When Mg2NiTa2O8 in C2/c is calculated with r2SCAN+U, the site moments (Ni) is 1.72 μB. When CaLaPt8Ga2 in P6/mmm is calculated with r2SCAN meta-GGA, the states at Fermi level with spin-orbit coupling is 0.45 per eV per atom. When NiPd2Se6 in C2/m is calculated with r2SCAN+rVV10, the states at the Fermi level per eV per atom of its element (Ni 3d) is 0.27, the states at the Fermi level per eV per atom of its element (Pd 4d) is 0.18 and the states at the Fermi level per eV per atom of its element (Se 4p) is 0.28. We ran r2SCAN meta-GGA on GaGe2Sb in I-42d and found that its lowest optical phonon at the zone centre (negative if imaginary) is 64.72 cm⁻¹. When In2TeSe2 in I4_1md is calculated with r2SCAN + SOC, the undoped Seebeck coefficient with scattering by density of states (900 K) is -920 μV/K. When CaLaAgTe3 in P2_1/m is calculated with r2SCAN+rVV10 shifted to the HSE06 gap, the computed onset above band gap is 0.38 eV, the onset of direct absorption at 10 per μm is 2.52 eV, the direct absorption at 589 nm is 3.2 per μm and the efficiency of an ideal solar cell 0.5 μm thick by direct absorption is 22.2 %. We ran GGA-PBEsol on Ir3Li in P4/mmm and found that its lowest optical phonon at the zone centre (negative if imaginary) is 110.6 cm⁻¹, its resistivity from phonons at 300 K (in the basal plane) is 8.669 μΩ cm, its resistivity from phonons at 300 K (along c) is 12.24 μΩ cm, its electron-phonon coupling constant λ is 0.333 and its electrons' mean free path at 300 K is 8.195 nm. When FeB2 (iron diboride) in Pnma is calculated with HSE06 hybrid DFT, the computed band gap is 1.18 eV. We ran r2SCAN meta-GGA on YFeCoP2 in I-4m2 and found that its volume is 13.9 Å³/atom. When SrPtCuGa5 in Imm2 is calculated with r2SCAN meta-GGA, the formation energy is -0.49 eV/atom. When Mg vacancy in Mg3HgS4 in Pmn21 (site 4b at 0.25 0.67 0.0) is calculated with HSE06 hybrid DFT (remark: further charges may be stable), the transition level above valence band (+2/0) is 1.26 eV and the transition level below conduction band (+2/0) is 1.96 eV. We ran r2SCAN meta-GGA on Ba4Ag3Zn in Pmm2 and found that its bulk modulus is 22 GPa. When LuMn2Ge2 in I4/mmm is calculated with r2SCAN meta-GGA (remark: metallic, and in good metals electrons carry most of the heat), the electronic thermal conductivity by Wiedemann Franz at 300 K (PBEsol) is 8.1 W/(m K), the bulk over shear modulus is 1.56, the longitudinal sound speed is 4.29 km/s, the transverse sound speed is 2.53 km/s, the mean sound speed is 2.80 km/s, the Debye temperature is 323 K and the minimum lattice thermal conductivity is 0.78 W/(m K). When C15H8Cl2Fe2O7 in P-1 is calculated with r2SCAN+rVV10, the mean Bader charge (Fe) is 0.87 e, the mean Bader charge (H) is 0.08 e, the mean Bader charge (C) is 0.42 e, the mean Bader charge (O) is -1.19 e and the mean Bader charge (Cl) is -0.22 e. We ran r2SCAN meta-GGA on V2Ru3Zn in P4/mmm (uniaxial ε_[001] = -2.4%, ε⊥ = 0) (remark: without LO-TO splitting) and found that its highest zone-center phonon frequency is 328 cm-1. We ran r2SCAN meta-GGA on YSc2O4 in Pm and found that its density is 4.97 g/cm³, its energy above competing phases is 64 meV/atom, its cohesive energy is 6.98 eV/atom and its states at Fermi level is 0.09 per eV per atom.